Calculated properties

At the DFT-r2SCAN level, the (111) face of Co-Hf-Ga compound Co2HfGa in Fm-3m (half a plane of Co termination above Hf) shows a work function φ of 3.65 eV.
At the DFT-r2SCAN level, the (10-11) surface of Sc4Ni2IrCu in R-3m (ending in Sc over Ni, Sc and Ir) shows a work function φ of 3.00 eV.
According to DFT-r2SCAN, the (10-10) face of Sr-Co-Al compound SrCo2Al9 in P6/mmm (2 Al termination above Co) has a work function φ of 4.14 eV.
At the DFT-r2SCAN level, the (101) face of LaRhIrGe2 (lanthanum rhodium iridium germanide) in P4/nmm (RhGe termination above IrGe) shows a work function φ of 4.84 eV.